{"compound": "Ga2ZnNiLa", "space_group": "Imm2", "method": "DFT (r2SCAN)", "unit cell volume (10 atoms) [Å³]": 185.8}
{"compound": "PtNi2Co3", "space_group": "P4/mmm", "method": "DFT (r2SCAN)", "unit cell volume (6 atoms) [Å³]": 70.24, "volume per atom [Å³]": 11.71}
{"compound": "rock-salt TiC", "method": "DFT-LDA", "unit cell volume (8 atoms) [Å³]": 77.83, "volume per atom [Å³]": 9.729}
{"compound": "Heusler NbCo2Al", "space_group": "Fm-3m", "method": "TM", "unit cell volume [Å³]": 206.6, "number of formula units Z": 4, "volume per atom [Å³]": 12.91}
{"compound": "AlCuNiZr", "space_group": "P-3m1", "method": "EAM (force field)", "unit cell volume [Å³]": 124.1, "number of atoms in the cell": 8}
{"compound": "WSnS4", "space_group": "Imma", "method": "DFT (r2SCAN)", "unit cell volume (24 atoms) [Å³]": 549.4}
{"compound": "K2ZrI2Cl4", "space_group": "I4/mmm", "method": "r²SCAN+rVV10", "unit cell volume (Z = 2) [Å³]": 581.6}
{"compound": "InAlCdO4", "space_group": "Imma", "method": "MACE-MPA-0 (machine-learned potential)", "unit cell volume (28 atoms) [Å³]": 351.0}
{"compound": "CdSb", "space_group": "Pbca", "method": "rev-vdW-DF2", "unit cell volume [Å³]": 471.2, "number of atoms in the cell": 16}
{"compound": "NbPb2ScO6", "space_group": "Amm2", "method": "DFT (PBEsol)", "unit cell volume (Z = 2) [Å³]": 274.3, "volume per atom [Å³]": 13.72}
{"compound": "TiAg4Te4", "space_group": "I-42m", "method": "PET-OMat-S (machine-learned potential)", "unit cell volume [Å³]": 541.4, "number of atoms in the cell": 18}
{"compound": "GaIn4As3N2", "space_group": "C2/m", "method": "DFT (r2SCAN)", "unit cell volume (20 atoms) [Å³]": 371.0, "volume per atom [Å³]": 18.55}
{"compound": "B2 FeSi", "method": "DFT (PBEsol)", "unit cell volume [Å³]": 20.42, "number of atoms in the cell": 2}
{"compound": "Zn3Ni2Ca", "space_group": "P6/mmm", "method": "DFT (r2SCAN)", "unit cell volume (18 atoms) [Å³]": 276.8}
{"compound": "Na3VO4·3H2O", "space_group": "R3", "method": "DFT (r2SCAN)", "unit cell volume (hexagonal axes) [Å³]": 475.3, "number of formula units Z": 3}
{"compound": "BaO", "space_group": "P63/mmc", "method": "r²SCAN+rVV10", "unit cell volume [Å³]": 98.20, "number of formula units Z": 2, "volume per atom [Å³]": 24.55}
{"compound": "B2 AlRh", "space_group": "Pm-3m", "method": "DFT (PBEsol)", "unit cell volume (2 atoms) [Å³]": 26.25, "volume per atom [Å³]": 13.12}
{"compound": "Rb2HOBr", "space_group": "P21/m", "method": "hybrid DFT (HSE06)", "unit cell volume (Z = 2) [Å³]": 271.6}
{"compound": "LuNaP2O6", "space_group": "R3", "method": "WC", "unit cell volume (hexagonal axes, 30 atoms) [Å³]": 403.1}
{"compound": "Sr2BrI3", "space_group": "P3m1", "method": "SevenNet-l3i5+D3(BJ) (machine-learned potential)", "unit cell volume [Å³]": 251.8, "number of atoms in the cell": 6, "volume per atom [Å³]": 41.97}
{"compound": "InAuMg", "space_group": "F-43m", "method": "DFT (r2SCAN)", "unit cell volume (12 atoms) [Å³]": 268.6, "volume per atom [Å³]": 22.38}
{"compound": "SnTi2O6", "space_group": "C222", "method": "PBE+U", "unit cell volume [Å³]": 391.1, "number of formula units Z": 2, "volume per atom [Å³]": 21.73}
{"compound": "Mg2GeO4", "space_group": "Fd-3m", "method": "DFT (r2SCAN)", "unit cell volume [Å³]": 559.8, "number of formula units Z": 8}
{"compound": "AuLi2KO2", "space_group": "I4mm", "method": "DFT (PBE)", "unit cell volume (Z = 2) [Å³]": 178.4, "volume per atom [Å³]": 14.86}
{"compound": "Zn2As2O7", "space_group": "P-3", "method": "r²SCAN+rVV10", "unit cell volume [Å³]": 232.3, "number of atoms in the cell": 22, "volume per atom [Å³]": 10.56}
{"compound": "SnZrSeS3", "space_group": "Pmn21", "method": "r²SCAN+rVV10", "unit cell volume (Z = 2) [Å³]": 289.2}
{"compound": "L21 InHfPd2", "method": "DFT (r2SCAN)", "unit cell volume [Å³]": 279.8, "number of atoms in the cell": 16}
{"compound": "B1 ScAs", "method": "DFT (PBE)", "unit cell volume (Z = 4) [Å³]": 165.1}
{"compound": "Cu3HfSe4", "space_group": "P-43m", "method": "DFT (r2SCAN)", "unit cell volume (Z = 1) [Å³]": 184.2}
{"compound": "Sr2BaTe2S", "space_group": "C2/c", "method": "DFT (r2SCAN)", "unit cell volume (24 atoms) [Å³]": 873.5, "volume per atom [Å³]": 36.40}
{"compound": "Ga2NP", "space_group": "P3m1", "method": "DFT (r2SCAN)", "unit cell volume (4 atoms) [Å³]": 62.40, "volume per atom [Å³]": 15.60}
{"compound": "RbCsSeO4", "space_group": "P-3m1", "method": "DFT (r2SCAN)", "unit cell volume [Å³]": 312.3, "number of atoms in the cell": 14, "volume per atom [Å³]": 22.31}